Simulation summary

full-Heusler FeCo2Ga | CHGNet 0.3.0 (machine-learned potential) | cell volume V: 187.1 Å³ | number of formula units Z: 4
arsenolite (As2O3) in #227 | CHGNet 0.3.0+D3(BJ) (machine-learned potential) | cell volume V: 1253 Å³ | number of atoms in the cell: 80 | volume per atom: 15.66 Å³
InGaSb2 in P3m1 | PET-MAD-S 1.6 (machine-learned potential) | cell volume V: 128.0 Å³ | number of atoms in the cell: 4 | volume per atom: 31.99 Å³
tetragonal Y5ScIn2N2 in #139 | DFT (PBEsol) | cell volume V (Z = 2): 416.9 Å³
tetragonal PtS | PET-OMat-S (machine-learned potential) | cell volume V: 76.07 Å³ | number of formula units Z: 2 | volume per atom: 19.02 Å³
AuScO2 in R-3m | r2SCAN meta-GGA | cell volume V (hexagonal axes, Z = 3): 165.6 Å³
Rb4MgU3O12 in Im-3m | r2SCAN meta-GGA | cell volume V (Z = 2): 626.8 Å³
CdI2-type GeI2 in #164 | vdW-DF2 | cell volume V (3 atoms): 122.5 Å³ | volume per atom: 40.84 Å³
rhombohedral Mg2STe in #160 | PET-OMAD-S (machine-learned potential) | cell volume V (hexagonal axes): 660.8 Å³ | number of formula units Z: 6 | volume per atom: 27.53 Å³
TaVWN3 in Amm2 | r2SCAN meta-GGA | cell volume V (Z = 2): 119.0 Å³ | volume per atom: 9.914 Å³
orthorhombic SnSi4Ge5 in #44 | PET-OMAD-S (machine-learned potential) | cell volume V: 449.4 Å³ | number of formula units Z: 2
tetragonal Ti2Rh5Cu2Al5 in #99 | DFT (PBEsol) | cell volume V: 188.0 Å³ | number of atoms in the cell: 14 | volume per atom: 13.43 Å³
rhombohedral YScIn2N4 in #166 | PET-OMat-S+D3(BJ) (machine-learned potential) | cell volume V (hexagonal axes, 24 atoms): 305.3 Å³
orthorhombic Ti6CuZn5 in #65 | r2SCAN meta-GGA | cell volume V (Z = 2): 366.0 Å³
tetragonal In2Al2PAs3 in #115 | r2SCAN meta-GGA | cell volume V (8 atoms): 199.1 Å³ | volume per atom: 24.89 Å³
monoclinic Li2SrCr2Se5 in #13 | r2SCAN meta-GGA | cell volume V: 1703 Å³ | number of atoms in the cell: 80